DFT results

r2SCAN+U+rVV10 gives Cs₂Cu₃PaCl₁₂ (cesium copper protactinium chloride) (No. 166) an energy above hull (E_hull) of 78 meV per atom, a total DOS at the Fermi energy of 0.09 per eV per atom, a band-structure Sommerfeld coefficient γ_band of 4.0 mJ/(mol K²), a mass per unit volume of 3.32 g/cc and a formation energy with SOC of -1.520 eV per atom.
r²SCAN gives TaNi₄B₂ (tantalum nickel boride) (No. 65) an energy above hull (E_hull) of 69 meV per atom, a cohesive energy of the solid of 5.95 eV per atom, a total DOS at the Fermi energy of 0.71 per eV per atom, a band-structure Sommerfeld coefficient γ_band of 11.69 mJ/(mol K²), a mass per unit volume of 10.58 g/cc and a formation energy with SOC of -0.388 eV per atom.
r²SCAN gives the La-Ag-Zn compound LaAgZn (No. 62) an energy above hull (E_hull) of 6 meV per atom, a cohesive energy of the solid of 3.10 eV per atom, a total DOS at the Fermi energy of 0.59 per eV per atom, a band-structure Sommerfeld coefficient γ_band of 4.14 mJ/(mol K²) and a mass per unit volume of 7.43 g/cc.
r²SCAN gives the Mg-Pd-Sn compound MgPd₂Sn (No. 123) an energy above hull (E_hull) of 32 meV per atom, a cohesive energy of the solid of 3.93 eV per atom, a total DOS at the Fermi energy of 0.32 per eV per atom, a band-structure Sommerfeld coefficient γ_band of 3.00 mJ/(mol K²), a mass per unit volume of 8.80 g/cc and a formation energy with SOC of -0.628 eV per atom.
r²SCAN predicts that Ti₂MnFePt₂Ga₂ (No. 115) has an energy above hull (E_hull) of 88 meV per atom, a cohesive energy of the solid of 4.90 eV per atom, a total DOS at the Fermi energy of 0.60 per eV per atom, a band-structure Sommerfeld coefficient γ_band of 11.44 mJ/(mol K²), a mass per unit volume of 10.58 g/cc and a formation energy with SOC of -0.606 eV per atom.
r²SCAN gives the Y-Ni-Ga-Al compound YNiGa₃Al (No. 63) an energy above hull (E_hull) of 70 meV per atom, a cohesive energy of the solid of 4.04 eV per atom, a total DOS at the Fermi energy of 0.31 per eV per atom, a band-structure Sommerfeld coefficient γ_band of 4.44 mJ/(mol K²) and a mass per unit volume of 6.34 g/cc.
r²SCAN gives the Sc-Ni-Rh compound Sc₃NiRh (No. 11) an energy above hull (E_hull) of 50 meV per atom, a cohesive energy of the solid of 5.02 eV per atom, a total DOS at the Fermi energy of 0.64 per eV per atom, a band-structure Sommerfeld coefficient γ_band of 7.55 mJ/(mol K²) and a mass per unit volume of 5.31 g/cc.
r²SCAN gives the La-Pt-Ga compound La₃Pt₄Ga₇ (No. 12) an energy above hull (E_hull) of 62 meV per atom, a cohesive energy of the solid of 4.84 eV per atom, a total DOS at the Fermi energy of 0.50 per eV per atom, a band-structure Sommerfeld coefficient γ_band of 16.5 mJ/(mol K²), a mass per unit volume of 10.15 g/cc and a formation energy with SOC of -0.943 eV per atom.